Formula & Symmetry & Case & Functional & Remark & Result \\
\hline
YNi4B & P6/mmm & - & r²SCAN & - & Fermi-level DOS projected onto Y 4d orbitals (per eV per Y atom) 0.28; Fermi-level DOS projected onto Ni 3d orbitals (per eV per Ni atom) 0.35; Fermi-level DOS projected onto B 2p orbitals (per eV per B atom) 0.22 \\
CuCo4InSe8 & F-43m & at 600 K & r²SCAN & - & lattice thermal conductivity 3.7 W/m·K; monoisotopic lattice thermal conductivity 3.7 W/m·K; lattice thermal conductivity including grain-boundary scattering (100 nm grains) 2.4 W/m·K; thermal diffusivity α (lattice only) 1.7 mm²/s; heat capacity at constant volume (C$_{v}$) 2.13 MJ/(m³ K); anharmonic phonon line width in % of frequency (heat-capacity-weighted average) 2.2 \\
barium manganese tin oxide (Ba$_{3}$MnSn$_{2}$O$_{9}$) & P$\bar{3}$m1 & - & r2SCAN+U & - & rms vibrational amplitude of barium along a single axis at T = 298 K 0.068 Å; rms vibrational amplitude of manganese along a single axis at T = 298 K 0.054 Å; rms vibrational amplitude of tin along a single axis at T = 298 K 0.050 Å; rms vibrational amplitude of oxygen along a single axis at T = 298 K 0.081 Å \\
KYbSiS$_{4}$ & P2$_{1}$ & - & HSE06 & - & maximum absolute site-projected moment within Yb spheres 0.96 μB \\
rhombohedral barium bismuth oxide & - & +3.38% shear strain between [1-100] and [0001] & r²SCAN & doubtful: the cells may differ in a second way, such as a distortion that only some of them made, so their differences needn't come from the stated change & minimum optical phonon frequency ω$_{min}$ at the Γ point (imaginary modes negative) 41.10 cm-1 \\
yttrium manganese platinum silicide (Y$_{2}$MnPt$_{3}$Si$_{4}$) & P$\bar{4}$m2 & - & LDA & - & formation enthalpy -1.05 eV atom⁻¹ \\
platinum tin sulfide (PtSn$_{3}$S$_{8}$) & R$\bar{3}$m & - & r2SCAN+rVV10 & - & mean atomic volume 22.5 A^3/atom \\
aluminum bismuth antimonide (Al$_{2}$BiSb) & I$\bar{4}$2d & - & r2SCAN+rVV10 and r2SCAN & - & electron Fröhlich coupling constant 0.042; conduction-band polaron binding energy 1.5 meV; polaron effective mass m*$_{p}$ (electron) 0.062 m_0; Fröhlich coupling constant α for holes 0.105; polaron binding energy E$_{p}$ (holes) 3.8 meV; hole polaron effective mass 0.36 m_0 \\
scandium uranium sulfide (ScUS$_{3}$) & Cmcm & - & r²SCAN & - & calculated smallest valence-to-conduction band separation at the same k-point 0.25 eV; calculated SOC-corrected band gap 0.26 eV \\
YInGa2I6 & R3 & - & r2SCAN+rVV10 & - & Ga 4p PDOS per atom integrated over occupied states 1.1; I 5p PDOS per atom integrated over occupied states 5.2; iodine 5p band centre (filled states only, valence band top at zero) -2.56 eV \\
ZrRu2Si & Fm-3m & on the lattice of TiRu2Si & HSEsol & - & calculated direct band gap 1.185 eV \\
zirconium oxide (Zr$_{6}$O) & P$\bar{3}$1m & - & r²SCAN & - & superconducting gap Δ 0.046 meV; London penetration length 82 nm; coherence length 1100 nm; electronic specific heat coefficient γ including electron-phonon enhancement 13 mJ/(K² mol of formula units); N(E$_{F}$) for both spins 0.57 per eV per atom; ω$_{p}$ 2.9 eV \\
Ca-Zn-In-Al compound Ca$_{2}$Zn$_{4}$In$_{3}$Al & P$\bar{4}$m2 & - & r²SCAN & - & unscreened intraband plasma energy 5.93 eV; lowest unscreened intraband plasma energy over electric-field directions 5.39 eV; ħω of the lowest plasmon 11.89 eV; LSPR quality factor −ε′/ε″ (λ = 633 nm) 0.02; solar absorptance of an opaque sample 38 %; luminous transmittance of a 10 nm thick film 20 % \\
InSiS$_{3}$ & C2/m & $\mathrm{H_{i}}$, in the growth that favours it most & r2SCAN+rVV10 with HSE06 band edges & further charges may be stable & defect formation enthalpy with the Fermi energy at midgap 1.24 eV \\
thallous arsenate (Tl$_{3}$AsO$_{4}$) & P6$_{3}$ & at 300 K & r²SCAN & - & median group speed of heat-carrying modes in the direction of best heat conduction 1.1 km s⁻¹; median τ$_{ph}$ (heat carriers, highest-κ direction) 11 ps \\
LaPd4In6 & I-42m & - & r²SCAN & - & average atomic basin volume of lanthanum from Bader analysis 23.9 Å³; average atomic basin volume of palladium from Bader analysis 21.1 Å³; average atomic basin volume of indium from Bader analysis 22.8 Å³ \\
bismuth aluminum oxide (Bi$_{2}$Al$_{4}$O$_{9}$) & Pbam & - & PBEsol & - & formation enthalpy -2.49 eV atom⁻¹ \\
Hf-Au compound Hf$_{2}$Au & I4/mmm & - & r²SCAN & - & lightness (L*) 77; a* value 1; b* value 2; C*$_{ab}$ 3 \\
manganese selenide (Mn$_{2}$Se$_{3}$) & R$\bar{3}$ & - & PBEsol & - & formation enthalpy -0.41 eV atom⁻¹ \\
chromium niobium oxide (CrNb$_{12}$O$_{9}$) & I4mm & - & r2SCANh & - & largest local moment 2.68 μB; magnetization 0.00 T \\
Ta5Ru6Pd & Immm & - & r²SCAN & - & Fermi-level DOS projected onto Ta 5d orbitals (per eV per Ta atom) 0.47; Fermi-level DOS projected onto Ru 4d orbitals (per eV per Ru atom) 0.41; Fermi-level DOS projected onto Pd 4d orbitals (per eV per Pd atom) 0.20 \\
AlGaN$_{2}$(110) [Pmc2$_{1}$] [wurtzite (10-10)] deposited on Cu$_{2}$HgSiS$_{4}$(110) [Pmn2$_{1}$], lattice match 2 & - & - & r2SCAN+rVV10 with HSE06 band edges & - & barrier height for holes going from AlGaN$_{2}$ to Cu$_{2}$HgSiS$_{4}$ -0.997 eV; barrier height for electrons going from Cu$_{2}$HgSiS$_{4}$ to AlGaN$_{2}$ 1.75 eV \\
HfSeS on GeSe & - & - & r2SCAN+rVV10 & - & interlayer adhesion energy 17.14 meV/Å²; interlayer distance 3.248 Å; interface dipole potential step 0.132 eV \\
Li$_{4}$TeS$_{3}$ & P1 & - & r²SCAN & - & calculated density 2.565 g/cm³; average nearest-neighbor distance 2.388 Å; lattice parameter a 4.410 Å; unit-cell edge length b 5.911 Å; c lattice constant 6.463 Å; nearest-neighbor distance averaged over S atoms 2.259 Å \\
niobium zinc nitride (Nb$_{3}$ZnN) & Cmcm & - & r²SCAN & - & bulk modulus B 213 GPa \\
Ba$_{2}$AlO$_{3}$Cl & P4/nmm & - & MACE-MPA-0 (machine-learned potential) & - & Voigt–Reuss–Hill shear modulus 33.67 GPa; VRH-averaged elastic modulus E 83.70 GPa; elastic constant C$_{11}$ 111.6 GPa; elastic constant C$_{12}$ 76.02 GPa; elastic constant C$_{13}$ 30.64 GPa; elastic constant C$_{33}$ 53.26 GPa \\
Ruddlesden–Popper Ba$_{3}$Zr$_{2}$O$_{7}$ & - & - & r²SCAN & - & bulk modulus B 130 GPa \\
Ti-Mo-Ir compound Ti$_{4}$MoIr$_{3}$ & I4/mmm & (100) surface plane, 6.6 Å film & r²SCAN & - & density of states within about 0.2 eV of the Fermi energy 0.745 states/eV per atom \\
potassium tantalum ruthenium oxide (K$_{2}$TaRuO$_{6}$) & Fm$\bar{3}$m & - & MACE-MPA-0 (machine-learned potential) & - & minimum optical phonon frequency ω$_{min}$ at the Γ point (imaginary modes negative) 140.4 cm-1 \\
calcium aluminum sulfide (CaAl$_{4}$S$_{7}$) & Pmn2$_{1}$ & - & r²SCAN & - & P$_{s}$ 33.3 μC/cm²; upper limit of the energy barrier to polarisation reversal 76.1 meV atom⁻¹; upper limit on the depth of the polar energy well 69.0 meV atom⁻¹; upper limit of the intrinsic coercive field 62.5 MV/cm; excess energy of the non-polar reference phase over the polar crystal 69.0 meV atom⁻¹ \\
Zn$_{4}$S$_{3}$Se & P$\bar{4}$m2 & - & r²SCAN & - & minimum optical phonon frequency ω$_{min}$ at the Γ point (imaginary modes negative) 68.36 cm-1; average high-frequency dielectric constant 5.670; static refractive index n(0) averaged over directions 2.381; n$_{e}$ − n$_{o}$ -0.004 \\
Rh-Pt-Cu compound RhPt$_{2}$Cu & R$\bar{3}$m & - & r²SCAN & - & average atomic basin volume of rhodium from Bader analysis 13.8 Å³; average atomic basin volume of platinum from Bader analysis 15.9 Å³; average atomic basin volume of copper from Bader analysis 10.8 Å³ \\